PET-OMat-S (machine-learned potential) run on La2ZrNbGe2 (space group Immm) finished: volume of the conventional unit cell = 296.8 Å³, number of atoms in the cell = 12
r2SCAN+rVV10 run on CdP2H4 (space group I-42d) finished: conventional cell volume = 489.4 Å³, number of formula units Z = 4, volume per atom = 17.48 Å³
r2SCAN meta-GGA run on Sm2Zr2O5SeS (space group I4mm) finished: volume of the conventional unit cell = 385.7 Å³, number of formula units Z = 2
DFT-LDA run on VFeCoSn intermetallic (space group F-43m) finished: unit cell volume = 201.8 Å³, number of atoms in the cell = 16
PET-OMat-S (machine-learned potential) run on sodium bismuth disulfide (space group R-3m) finished: volume of the conventional unit cell (hexagonal axes) = 292.9 Å³, number of formula units Z = 3
r2SCAN meta-GGA run on LaCo2AsN (space group Cmcm) (remark: doubtful) finished: conventional cell volume (Z = 4) = 291.6 Å³
r2SCAN+rVV10 run on Ti3SiN (space group Cmcm) finished: cell volume V = 258.8 Å³, number of formula units Z = 4, volume per atom = 12.94 Å³
HSE06+D3(BJ) run on C12H4I4O2S4 (space group P-1) finished: unit cell volume = 432.6 Å³, number of formula units Z = 1
MACE-MPA-0 (machine-learned potential) run on Ga2Al2As3P (space group Pm) finished: cell volume = 183.5 Å³, number of formula units Z = 1
HSE06 hybrid DFT run on rubidium lead trifluoride (space group Pnma) finished: volume of the unit cell = 424.4 Å³, number of atoms in the cell = 20, volume per atom = 21.22 Å³
DFT-LDA run on Zr2Te4SeS (space group Pm) finished: cell volume V = 201.6 Å³, number of formula units Z = 1
r2SCAN+SOC run on MgPtPdSn intermetallic (space group F-43m) finished: volume of the unit cell = 267.4 Å³, number of atoms in the cell = 16
HSE06+D3 run on Pd2HfGa (space group Fm-3m) finished: cell volume V (16 atoms) = 249.0 Å³
DFT (PBEsol) run on Cd (space group P6/mmm) finished: unit cell volume (3 atoms) = 64.70 Å³, volume per atom = 21.57 Å³
rev-vdW-DF2 run on Pb4SSe2Te (space group Cm) finished: unit cell volume = 473.0 Å³, number of atoms in the cell = 16
DFT (PBEsol) run on LaScAl2O6 (lanthanum scandium aluminum oxide) (space group P4/mmm) finished: unit cell volume = 101.0 Å³, number of formula units Z = 1
r2SCAN meta-GGA run on BaSrLa4Zn2O10 (space group I422) finished: volume of the conventional unit cell = 543.0 Å³, number of formula units Z = 2
DFT (PBEsol) run on Sc3InN4 (scandium indium nitride) (space group R-3m) finished: conventional cell volume (hexagonal axes) = 275.9 Å³, number of atoms in the cell = 24
SCAN run on TaNbC2 (tantalum niobium carbide) (space group Pmm2) finished: volume of the unit cell = 45.78 Å³, number of formula units Z = 1
DFT (PBEsol) run on ZrMoN2 (zirconium molybdenum nitride) (space group P-6m2) finished: unit cell volume = 42.79 Å³, number of atoms in the cell = 4
r2SCAN meta-GGA run on Cs2Rh3Hg3Pb4 (space group P6/mmm) finished: conventional cell volume = 376.6 Å³, number of formula units Z = 1, volume per atom = 31.38 Å³
r2SCAN meta-GGA run on hafnium(IV) oxide (space group C2/m) finished: conventional cell volume (Z = 8) = 343.6 Å³
DFT (PBEsol) run on K2O6IBr (space group R3m) finished: unit cell volume (hexagonal axes) = 508.4 Å³, number of formula units Z = 3, volume per atom = 16.95 Å³
SevenNet-0 (machine-learned potential) run on Heusler MnCo2Si (space group Fm-3m) finished: volume of the conventional unit cell (16 atoms) = 178.5 Å³
DFT (PBEsol) run on KSbS2 (space group P-3m1) finished: cell volume = 102.5 Å³, number of formula units Z = 1
r2SCAN meta-GGA run on GeC2O6 (space group C2) finished: unit cell volume = 160.5 Å³, number of formula units Z = 2
DFT (PBEsol) run on WMo2Si6 (tungsten molybdenum silicide) (space group C222) finished: cell volume V (18 atoms) = 238.2 Å³, volume per atom = 13.23 Å³
PET-OMat-S (machine-learned potential) run on InGa5Sb4As2 (space group P1) finished: unit cell volume = 346.0 Å³, number of formula units Z = 1, volume per atom = 28.83 Å³
revTPSS run on Hf3ZrN4 (space group Pm-3m) finished: cell volume V = 92.93 Å³, number of formula units Z = 1, volume per atom = 11.62 Å³
r2SCAN meta-GGA run on Hg3CdS2Se2 (space group R-3m) finished: conventional cell volume (hexagonal axes, 24 atoms) = 534.5 Å³
r2SCAN meta-GGA run on Ti4VGe3 (titanium vanadium germanide) (space group I4/mcm) finished: cell volume V (Z = 4) = 492.2 Å³
r2SCAN meta-GGA run on NaCaSb (space group F-43m) finished: unit cell volume (12 atoms) = 399.7 Å³, volume per atom = 33.31 Å³